First-principles data

AcTc2O8I (P-3m1) by DFT-r2SCAN -> closest Tc–O contact distance 1.68 angstrom, closest Ac–O contact distance 2.58 angstrom, closest Ac–I contact distance 3.34 angstrom
Cu2SiTe3 (Cmc21), (010) surface by DFT-r2SCAN -> γ_surf 0.28 J m⁻²
Ti3NbCu2 (P4/mmm) by PET-OMat-S (machine-learned potential) (remark: without LO-TO splitting) -> highest Γ-point phonon frequency 247 cm-1
NbGa (Cmcm) by BEEF-vdW -> cell volume per atom 16.8 Å^3/atom